First-principles data

rocksalt ScS in Fm-3m, at a pressure of 7.5 GPa by PET-OMAD-S (machine-learned potential) -> isotropically averaged linear thermal expansion coefficient (TEC) at 300 K 8.927 ppm/K, heat-capacity-weighted average of the mode Grüneisen parameters at 300 K 1.637, constant-pressure heat capacity (Cp) at 300 K 43.78 J/(mol K), S at 298.15 K 45.88 J/(mol K)
WNiB$_2$ in Pnma, element: Ni by r²SCAN, harmonic, at constant volume -> harmonic vibrational heat capacity at 298 K calculated with r2SCAN 72.0 J/(mol K)
rocksalt BaSe in Fm-3m by PBEsol -> isotropically averaged linear thermal expansion coefficient (TEC) at 300 K 13.90 ppm/K, heat-capacity-weighted average of the mode Grüneisen parameters at 300 K 1.463, constant-pressure heat capacity (Cp) at 300 K 49.84 J/(mol K), S at 298.15 K 91.12 J/(mol K); vs experiment: standard entropy = 89.6 J/(mol K) (298 K)
GaAs, at a pressure of 8 GPa by PET-OMAD-S (machine-learned potential) -> isotropically averaged linear thermal expansion coefficient (TEC) at 300 K 1.943 ppm/K, heat-capacity-weighted average of the mode Grüneisen parameters at 300 K 0.321, constant-pressure heat capacity (Cp) at 300 K 45.78 J/(mol K), S at 298.15 K 65.12 J/(mol K); vs experiment: GaAs (F-43m) at ambient pressure: Grüneisen parameter = 0.72 (298 K), standard entropy = 64 J/(mol K); GaAs (cubic, F-43m) at ambient pressure: linear thermal expansion coefficient = 5.9 10⁻⁶/K; GaAs (zincblende, F-43m) at ambient pressure: heat capacity = 50.6 J/(mol K) (300 K)
Cs2ThI6 in Fm-3m, temperature: 300 by PET-OMat, anharmonic (SCPH), at 300 K (on a structure that the potential relaxed and DFT didn't) -> volume at 300 K from SCPH with a machine-learned potential 56.60 A^3/atom, S$_{vib}$ (300 K, SCPH, MLIP) 582.3 J/(mol K)
Bi$_4$Re$_2$O$_{13}$ in P2$_1$ by a learned potential, harmonic, on a structure that the potential relaxed and DFT didn't -> ω$_{upper}$/ω$_{lower}$ of the lowest phonon gap (MLIP, 1 if none) 1.07, E$_{ZP}$ (ML potential) 62.2 meV atom⁻¹, vibrational entropy at 298 K from a machine-learning potential 517 J/(mol K)
Mg4AgAu3Sb4 in P-43m by PBEsol -> isotropically averaged linear thermal expansion coefficient (TEC) at 300 K 14.56 ppm/K, heat-capacity-weighted average of the mode Grüneisen parameters at 300 K 1.862, constant-pressure heat capacity (Cp) at 300 K 295.9 J/(mol K), S at 298.15 K 474.5 J/(mol K)
Pb4SeS3 in Pm-3m by PET-OMAD-S (machine-learned potential) -> isotropically averaged linear thermal expansion coefficient (TEC) at 300 K 26.20 ppm/K, heat-capacity-weighted average of the mode Grüneisen parameters at 300 K 2.720, constant-pressure heat capacity (Cp) at 300 K 207.28 J/(mol K), S at 298.15 K 385.44 J/(mol K)